DFT results

With r²SCAN, we obtain for Y$_4$La$_2$Se$_{11}$ (Pm) a calculated density of 5.87 g/cm³, an energy relative to competing phases of 45 meV per atom and an E$_{coh}$ of 5.03 eV/atom.

With BEEF-vdW, we obtain for ScZrCH (P3m1) a calculated density of 4.66 g/cm³ and a Fermi-level density of states of 0.51 per eV per atom.

Calculations on VO$_2$F (Cc) with r²SCAN yield a calculated density of 3.49 g/cm³, an energy relative to competing phases of 52 meV per atom and an E$_{coh}$ of 5.40 eV/atom.

Calculations on Au$_2$SrF$_8$ (I422) with r²SCAN yield a calculated density of 5.78 g/cm³, an energy relative to competing phases of 7 meV per atom and an E$_{coh}$ of 3.50 eV/atom.

With r²SCAN, we obtain for Re$_2$La$_3$O$_{10}$ (C2/m) a calculated density of 7.87 g/cm³, an energy relative to competing phases of -24 meV per atom and an E$_{coh}$ of 6.54 eV/atom.

With r²SCAN+rVV10, we obtain for LiBiTe2 (R-3m) a calculated density of 6.66 g/cm³, an energy relative to competing phases of 4 meV per atom and an E$_{coh}$ of 2.88 eV/atom.

Calculations on ScGeSi (Cmcm) with GGA-PBEsol yield a calculated density of 4.72 g/cm³ and a Fermi-level density of states of 0.36 per eV per atom.

With r²SCAN+rVV10, we obtain for SnRbS$_4$ (P2$_1$/c) a calculated density of 3.29 g/cm³, an energy relative to competing phases of -11 meV per atom and an E$_{coh}$ of 3.48 eV/atom. Experimentally, it has a density of 3.29 g/cm³ (α, monoclinic, calculated from X-ray cell).

With r²SCAN, we obtain for BiIrSe (Pmn21) a calculated density of 11.98 g/cm³, an energy relative to competing phases of 29 meV per atom and an E$_{coh}$ of 4.27 eV/atom. Experiment gives BiIrSe (pyrite type, P213) a density of 12.82 g/cm³ (298 K, ordered, X-ray density).

Calculations on GaSb (-3.6% biaxial strain in the (001) plane) with GGA-PBEsol yield a calculated density of 5.814 g/cm³, a mean nearest-neighbour (NN) spacing of 2.612 Å, a d$_{min}$(Sb–first shell) of 2.612 Å, a first-shell Sb bond distance (max.) of 2.612 Å and a lattice strain Δd/d$_0$ of the (001) planes of 3.142 %. In experiments on unstrained GaSb (F-43m), the density is 5.61 g/cm³ (300 K).

Calculations on NbMgB$_3$H (Cmcm) (no spin) with r²SCAN yield a calculated density of 4.25 g/cm³, an E$_{coh}$ of 5.23 eV/atom and a Fermi-level density of states of 0.17 per eV per atom.

With r²SCAN, we obtain for Li$_4$Na$_2$Br$_3$Cl$_3$ (P4mm) a calculated density of 2.79 g/cm³, an energy relative to competing phases of 32 meV per atom and an E$_{coh}$ of 3.26 eV/atom.

Calculations on FeMgK$_2$F$_6$ (P4/mmm) with r²SCAN yield a calculated density of 3.42 g/cm³, an energy relative to competing phases of 10 meV per atom and an E$_{coh}$ of 4.46 eV/atom.

With r²SCAN, we obtain for AlGaY$_4$Si$_6$ (P$\bar{6}$m2) a calculated density of 4.39 g/cm³, an energy relative to competing phases of 61 meV per atom, an E$_{coh}$ of 4.85 eV/atom and a Fermi-level density of states of 0.53 per eV per atom.

With r²SCAN, we obtain for TcAlGe (C2/c) a calculated density of 7.71 g/cm³ and an E$_{coh}$ of 4.95 eV/atom.

Calculations on RuSbS (F-43m) with GGA-PBE yield a calculated density of 6.37 g/cm³, an energy relative to competing phases of 194 meV per atom, an E$_{coh}$ of 4.42 eV/atom and a Fermi-level density of states of 0.63 per eV per atom. In the lab, RuSbS (arsenopyrite type, P21/c) shows a density of 7.76 g/cm³ (298 K, X-ray density).

Calculations on TiYGe (P4/nmm) with r²SCAN yield a calculated density of 5.50 g/cm³, an energy relative to competing phases of -51 meV per atom, an E$_{coh}$ of 5.04 eV/atom and a Fermi-level density of states of 0.37 per eV per atom.

Calculations on MoP$_2$ (Cmc2$_1$) with r²SCAN yield a calculated density of 5.92 g/cm³, an energy relative to competing phases of -23 meV per atom, an E$_{coh}$ of 4.69 eV/atom and a Fermi-level density of states of 0.17 per eV per atom.

Calculations on Zr2Te3I (Pm) with rev-vdW-DF2 yield a calculated density of 6.28 g/cm³, an energy relative to competing phases of 23 meV per atom and a Fermi-level density of states of 0.48 per eV per atom.

With r²SCAN, we obtain for PtCa$_3$ (Pnma) a calculated density of 4.31 g/cm³, an energy relative to competing phases of 5 meV per atom, an E$_{coh}$ of 3.62 eV/atom and a Fermi-level density of states of 0.56 per eV per atom.

Calculations on TlOF (Fddd) with r²SCAN yield a calculated density of 9.35 g/cm³, an E$_{coh}$ of 3.31 eV/atom and a Fermi-level density of states of 0.01 per eV per atom. In experiments on TlOF (cubic, I213), the density is 9.9 g/cm³.

With r²SCAN+U, we obtain for Li2VIO7 (P1) a calculated density of 4.07 g/cm³.

With r²SCAN, we obtain for GaPd$_2$Gd (Pnma) a calculated density of 9.88 g/cm³, an E$_{coh}$ of 4.65 eV/atom and a Fermi-level density of states of 0.52 per eV per atom.

Calculations on Be$_3$Fe (P6$_3$/mmc) (no spin) with GGA-PBE yield a calculated density of 4.14 g/cm³, an E$_{coh}$ of 4.19 eV/atom and a Fermi-level density of states of 0.59 per eV per atom.

With r²SCAN, we obtain for Zn$_3$Cu (P6$_3$/mmc) a calculated density of 8.22 g/cm³, an energy relative to competing phases of -3 meV per atom, an E$_{coh}$ of 2.17 eV/atom and a Fermi-level density of states of 0.20 per eV per atom.

With r²SCAN, we obtain for FeCsSiO$_4$ (Cc) a calculated density of 3.86 g/cm³ and an E$_{coh}$ of 5.43 eV/atom.

Calculations on VFeLa$_2$O$_6$ (P2$_1$/c) with r²SCAN+U yield a calculated density of 6.55 g/cm³ and an energy relative to competing phases of 2 meV per atom.

Calculations on KAlCr2O8 (C2/m) with r²SCAN yield a calculated density of 2.85 g/cm³, an energy relative to competing phases of -43 meV per atom and an E$_{coh}$ of 5.08 eV/atom.

Calculations on CrKF$_2$ (I4/mcm) with r²SCAN+U yield a calculated density of 3.16 g/cm³ and an energy relative to competing phases of 396 meV per atom.

Calculations on AcYFr$_2$S$_4$ (R$\bar{3}$m) with r²SCAN yield a calculated density of 5.57 g/cm³.

With r²SCAN, we obtain for Ti$_2$LaNaO$_6$ (R32) a calculated density of 5.10 g/cm³ and an E$_{coh}$ of 6.45 eV/atom.

With r²SCAN, we obtain for MgPH (Ama2) a calculated density of 1.77 g/cm³, an energy relative to competing phases of 41 meV per atom and an E$_{coh}$ of 2.91 eV/atom.